Calculated properties

crystal & symmetry & system & functional & result & experiment \\
\hline
Fe2Co7Al2B8 & Imm2 & - & r²SCAN, harmonic, at constant volume & constant-volume heat capacity at 298 K (r2SCAN, harmonic approximation) 350 J/(mol K) & - \\
chalcopyrite CuGaTe2 & I-42d & - & DFT-PBEsol & average linear thermal expansion coefficient at room temperature 8.274 ×10⁻⁶ K⁻¹; Grüneisen constant γ at room temperature 0.934; C$_{p}$ at room temperature 96.52 J/(mol K); 298.15 K entropy 161.08 J/(mol K) & linear thermal expansion coefficient 6.9 10⁻⁶/K (chalcopyrite, 300 K) \\
SnCoSc & Cmcm & - & DFT-r2SCAN & ΔE$_{hull}$ 57 meV per atom; E$_{coh}$ per atom 4.42 eV atom⁻¹; density of states at the Fermi energy 0.58 per eV per atom; bare electronic specific heat coefficient γ 4.11 mJ/(mol K²); crystallographic density D$_{x}$ 6.88 g/cm³; formation enthalpy with spin-orbit coupling -0.417 eV atom⁻¹ & - \\
GaScO$_{3}$ & R-3 & - & DFT-r2SCAN & S$_{vib}$ at 50 K 2.5 J/(mol K); S$_{vib}$ at 100 K 14.5 J/(mol K); S$_{vib}$ at 200 K 50.0 J/(mol K); S$_{vib}$ at 298 K 83.5 J/(mol K); S$_{vib}$ at 600 K 158.5 J/(mol K); S$_{vib}$ at 1000 K 219.0 J/(mol K) & - \\
Au$_{3}$CoZr$_{2}$ & P4mm & at the lattice parameters of Zr$_{2}$PdAu$_{3}$ & PBEsol+DMFT & Sommerfeld coefficient 26.094 mJ/(mol K²) & - \\
Cu$_{3}$Ni$_{2}$ & R-3m & - & DFT-r2SCAN & ΔE$_{hull}$ 29 meV per atom; E$_{coh}$ per atom 4.17 eV atom⁻¹; density of states at the Fermi energy 0.53 per eV per atom; bare electronic specific heat coefficient γ 6.25 mJ/(mol K²); crystallographic density D$_{x}$ 9.33 g/cm³ & - \\
Sn$_{4}$Au$_{2}$Cu & C2/m & - & DFT-r2SCAN & ΔE$_{hull}$ 15 meV per atom; E$_{coh}$ per atom 3.47 eV atom⁻¹; density of states at the Fermi energy 0.31 per eV per atom; bare electronic specific heat coefficient γ 5.11 mJ/(mol K²); crystallographic density D$_{x}$ 9.82 g/cm³; formation enthalpy with spin-orbit coupling -0.079 eV atom⁻¹ & - \\
In$_{2}$ZnBa$_{5}$ & Pbam & - & DFT-r2SCAN & ΔE$_{hull}$ 56 meV per atom; E$_{coh}$ per atom 2.38 eV atom⁻¹; density of states at the Fermi energy 0.56 per eV per atom; bare electronic specific heat coefficient γ 10.64 mJ/(mol K²); crystallographic density D$_{x}$ 4.89 g/cm³ & - \\
Zr2NiSbP & P63/mmc & +3.6% biaxial strain in the (0001) plane, other dimensions held & PBEsol+DMFT & Sommerfeld coefficient 6.190 mJ/(mol K²) & - \\
La$_{5}$As$_{4}$S & I4/mmm & - & r²SCAN+rVV10 & ΔE$_{hull}$ 14 meV per atom; E$_{coh}$ per atom 5.62 eV atom⁻¹; density of states at the Fermi energy 0.22 per eV per atom; bare electronic specific heat coefficient γ 5.3 mJ/(mol K²); crystallographic density D$_{x}$ 5.95 g/cm³ & - \\
AgPt$_{4}$La$_{2}$Sb$_{3}$ & P-4m2 & - & DFT-r2SCAN & ΔE$_{hull}$ 33 meV per atom; E$_{coh}$ per atom 5.02 eV atom⁻¹; density of states at the Fermi energy 0.38 per eV per atom; bare electronic specific heat coefficient γ 8.9 mJ/(mol K²); crystallographic density D$_{x}$ 11.35 g/cm³; formation enthalpy with spin-orbit coupling -0.885 eV atom⁻¹ & - \\
hexagonal Co$_{3}$N & - & under biaxial strain of -2.25% in the (11-20) plane & PBEsol+DMFT & Sommerfeld coefficient 39.544 mJ/(mol K²) & - \\